| crystal | space group | method | result |
|---|---|---|---|
| molybdenum sulfide selenide | P-3m1 | optB86b-vdW | volume of the conventional unit cell (Z = 2) 116.5 Å³; volume per atom 19.41 Å³ |
| SrBe2P2 | I4/mmm | TM | unit cell volume (10 atoms) 164.1 Å³ |
| Ga3AlPAs3 | P3m1 | HSE | volume of the conventional unit cell 178.3 Å³; number of formula units Z 1 |
| SrHf3O6 | R32 | MACE-MPA-0 (machine-learned potential) | unit cell volume (hexagonal axes, 30 atoms) 389.1 Å³ |
| Ba4Ir2O9 | P-3m1 | r²SCAN | unit cell volume 240.0 Å³; number of formula units Z 1 |
| CsCNS | Pnma | r2SCAN+D3(BJ)-ATM | cell volume V (16 atoms) 417.0 Å³; volume per atom 26.06 Å³ |
| KZnLaH6 | P3m1 | GGA-PBEsol | unit cell volume (Z = 1) 97.15 Å³; volume per atom 10.79 Å³ |
| MgInF5 | C2/c | r²SCAN | unit cell volume 364.6 Å³; number of formula units Z 4 |
| TaTe3 | P21/m | PET-MAD-S 1.6+D3(BJ) (machine-learned potential) | volume of the conventional unit cell 436.4 Å³; number of formula units Z 4; volume per atom 27.27 Å³ |
| Sr2Au | Pnnm | SevenNet-l3i5 (machine-learned potential) | cell volume V 263.9 Å³; number of formula units Z 2 |
| BiGaSe2Te | R3m | PBE+D3(BJ) | volume of the conventional unit cell (hexagonal axes, 15 atoms) 398.4 Å³ |
| Nb2Ru3 | I4/mmm | r2SCAN+D3(BJ)-ATM | unit cell volume 155.2 Å³; number of atoms in the cell 10; volume per atom 15.52 Å³ |
| Pd2SiGe | Pmc21 | SevenNet-0 (machine-learned potential) | cell volume 126.0 Å³; number of formula units Z 2; volume per atom 15.75 Å³ |
| GaAlBi2 | P-4m2 | GGA-PBEsol | cell volume 129.8 Å³; number of formula units Z 1 |
| Zr3Ni20B6 | Fm-3m | GGA-PBE | unit cell volume 1217 Å³; number of atoms in the cell 116 |
| CdZn2Te3 | P3m1 | PET-OMat-S (machine-learned potential) | volume of the unit cell 190.4 Å³; number of formula units Z 1; volume per atom 31.74 Å³ |
| Y2GeAs | R-3m | r2SCAN+rVV10 | volume of the conventional unit cell (hexagonal axes, 12 atoms) 296.8 Å³ |
| Rb2PdCl3I | Amm2 | GGA-PBEsol | conventional cell volume 472.2 Å³; number of formula units Z 2 |
| Ca3Fe2O4Cl2 | I4/mmm | GGA-PBEsol | unit cell volume 304.5 Å³; number of formula units Z 2 |
| IrRh5Sn8 | P-1 | SevenNet-0 (machine-learned potential) | cell volume V (14 atoms) 285.4 Å³ |
| Ag2HgSiO4 | Fmm2 | HSE | cell volume V (32 atoms) 467.5 Å³; volume per atom 14.61 Å³ |
| EuMgAl3 | F222 | SCAN+rVV10 | conventional cell volume (Z = 4) 437.2 Å³ |
| lanthanum monochloride | C2/m | optPBE-vdW | cell volume 268.2 Å³; number of atoms in the cell 8 |
| EuPd | Cmcm | r²SCAN | cell volume 198.4 Å³; number of formula units Z 4 |